Computed values

According to PBE, SiGe3 on SiGe at +2.2% strain, with Ga–Sb pairs (remark: positive if it keeps its carrier in the second material) has a valence band offset of 0.438 eV and a CB offset of -0.386 eV.